ordered Hf<sub>2</sub>Ga<sub>0.5</sub>Al<sub>0.5</sub> (P4/mcc) by r²SCAN -> unit cell volume 238.8 Å³, number of atoms in the cell 12
AuCu<sub>4</sub> (I4/mmm) by PET-MAD-S 1.6 (machine-learned potential) -> unit cell volume 127.8 Å³, number of formula units Z 2
LuPtB<sub>3</sub> (Cmcm) by r²SCAN -> unit cell volume (20 atoms) 214.6 Å³
HfTi<sub>3</sub>Au<sub>4</sub> (Fmm2) by MACE-MPA-0 (machine-learned potential) -> unit cell volume 567.3 Å³, number of formula units Z 4
MgZnO<sub>2</sub> (R3m) by r²SCAN -> unit cell volume (hexagonal axes) 283.9 Å³, number of formula units Z 6
BaSi (Cmcm) by PET-OMAD-S (machine-learned potential) -> unit cell volume 242.0 Å³, number of formula units Z 4
HgIn<sub>3</sub>Sb<sub>3</sub>Te (R3m) by r2SCAN+rVV10 -> unit cell volume (hexagonal axes) 836.2 Å³, number of atoms in the cell 24
La<sub>6</sub>MgCo<sub>2</sub> (C2/m) by r²SCAN -> unit cell volume (Z = 2) 522.4 Å³
Bi<sub>2</sub>STeBr<sub>2</sub> (P3m1) by LDA -> unit cell volume (6 atoms) 182.9 Å³, volume per atom 30.48 Å³
NbWS<sub>4</sub> (P-3m1) by PBE+D3(BJ) -> unit cell volume (12 atoms) 215.9 Å³, volume per atom 18.00 Å³
Be<sub>2</sub>Ta (P6/mmm) by HSE06 -> unit cell volume 33.93 Å³, number of atoms in the cell 3
HfSn<sub>3</sub>Se<sub>8</sub> (Pm-3m) by PBEsol -> unit cell volume (12 atoms) 298.9 Å³
LiBeAlO<sub>3</sub> (P6<sub>3</sub>mc) by r²SCAN -> unit cell volume (12 atoms) 91.68 Å³, volume per atom 7.640 Å³
C14 Laves phase TiFe<sub>2</sub> by MACE-MPA-0 (machine-learned potential) -> unit cell volume (12 atoms) 154.9 Å³
La<sub>6</sub>SiAs<sub>2</sub>S<sub>3</sub> (C2/m) by r2SCAN+rVV10 -> unit cell volume (Z = 2) 662.4 Å³, volume per atom 27.60 Å³
CdZnS2 (P3m1) by SCAN -> unit cell volume (4 atoms) 88.48 Å³